DFT results

## BaZn$_{3}$O$_{4}$ (#11)
r²SCAN+rVV10 results
cell volume (Z = 2): 244.3 Å³
volume per atom: 15.27 Å³

## thallium hexafluoroarsenate (TlAsF$_{6}$) (#148)
r2SCAN results
unit cell volume (hexagonal axes): 363.8 Å³
number of atoms in the cell: 24
volume per atom: 15.16 Å³

## ScPtAuAl (#216)
MACE-MPA-0 (machine-learned potential) results
volume of the conventional unit cell (16 atoms): 272.3 Å³
volume per atom: 17.02 Å³

## LiMg$_{2}$TcH$_{6}$ (#148)
r2SCAN results
volume of the conventional unit cell (hexagonal axes, Z = 3): 243.9 Å³

## AuCd (P63/mmc)
r2SCAN results
unit-cell volume (4 atoms): 75.48 Å³

## CsTlIn$_{2}$Cl$_{4}$ (#10)
r2SCAN results
unit cell volume: 282.2 Å³
number of atoms in the cell: 8
volume per atom: 35.27 Å³

## zinc selenide (ZnSe) (#194)
LDA results
cell volume (Z = 2): 71.09 Å³
volume per atom: 17.77 Å³

## carbon dioxide (CO$_{2}$) (#33)
PET-OMAD-S (machine-learned potential) results
volume of the unit cell: 90.87 Å³
number of formula units Z: 4

## Ge$_{2}$Bi$_{2}$O$_{5}$ (#164)
LDA results
unit cell volume (Z = 1): 130.8 Å³
volume per atom: 14.54 Å³

## type-I clathrate Ba$_{4}$Cu$_{3}$Ge$_{20}$
r2SCAN results
volume of the unit cell: 1220 Å³
number of formula units Z: 2

## Sr$_{2}$TaSnO$_{6}$ (#123)
MACE-MPA-0 (machine-learned potential) results
unit cell volume: 138.8 Å³
number of atoms in the cell: 10

## CuZnO2 (C2/m)
r2SCAN results
cell volume V: 79.84 Å³
number of formula units Z: 2

## PbGe (#216)
PET-OMat-S (machine-learned potential) results
cell volume V: 268.2 Å³
number of atoms in the cell: 8

## V$_{3}$Ag$_{2}$ (#139)
HSE06 results
volume of the conventional unit cell: 150.1 Å³
number of atoms in the cell: 10

## Ba3Zn2Cd (P-3m1)
PBEsol results
unit cell volume (Z = 1): 199.4 Å³
volume per atom: 33.23 Å³

## CuAsTe (#60)
r²SCAN+rVV10 results
cell volume V (Z = 24): 1754 Å³

## Cr3Si-type Nb$_{3}$Si
MS-PBEl results
volume of the unit cell: 131.8 Å³
number of atoms in the cell: 8
volume per atom: 16.47 Å³

## Ag$_{6}$PbCl$_{8}$ (#148)
r2SCAN results
unit cell volume (hexagonal axes, 45 atoms): 1080 Å³
volume per atom: 23.99 Å³

## Cs$_{2}$CuAgO$_{2}$ (#69)
PBEsol results
unit cell volume: 1197 Å³
number of formula units Z: 8

## sarcopside-type Ni3(PO4)2 (P21/c)
r²SCAN+U results
unit cell volume (26 atoms): 277.7 Å³

## Eu$_{3}$UO$_{7}$ (#2)
r2SCAN results
cell volume (Z = 2): 333.1 Å³
volume per atom: 15.14 Å³

## Pt$_{3}$NiGe$_{2}$Si$_{2}$ (#6)
MACE-MPA-0 (machine-learned potential) results
unit cell volume: 122.0 Å³
number of atoms in the cell: 8

## LiCuFeF$_{6}$ (#102)
PBE+U results
conventional cell volume (18 atoms): 205.2 Å³

## K (Im-3m)
r2SCAN results
volume of the conventional unit cell: 152.9 Å³
number of atoms in the cell: 2
volume per atom: 76.44 Å³